DFT results

LuCsSe₂ (#164); DFT (PBEsol); cell volume (4 atoms) 121.8 Å³
V3Cr5 (P4/mmm); PET-OMat-S (machine-learned potential); cell volume (8 atoms) 97.12 Å³
PbCa₃ (#221); PET-OMat-S (machine-learned potential); cell volume 132.1 Å³; number of atoms in the cell 4
PdCoBa₂N (#123); r2SCAN meta-GGA; cell volume (5 atoms) 116.4 Å³
MgHg6Te7 (R3m); DFT (PBEsol); cell volume (hexagonal axes, Z = 3) 1447 Å³
Cu2CdSiO4 (Pmn21); DFT (PBEsol); cell volume (Z = 2) 188.1 Å³; volume per atom 11.76 Å³
Co₄WNb₅ (#123); HISS; cell volume (Z = 1) 143.9 Å³; volume per atom 14.39 Å³
hcp metallic silver (#194); DFT (PBEsol); cell volume (2 atoms) 33.43 Å³
cesium hexafluorobromate(V) (#166); r2SCAN meta-GGA; cell volume (hexagonal axes, 24 atoms) 440.0 Å³; volume per atom 18.33 Å³
AgY₃Mg₂ (#123); DFT (PBEsol); cell volume 151.2 Å³; number of atoms in the cell 6
In₂YKCl₆ (#146); r2SCAN meta-GGA; cell volume (hexagonal axes, 30 atoms) 976.8 Å³
CuWTa₇Hf (#129); r2SCAN meta-GGA; cell volume (20 atoms) 350.4 Å³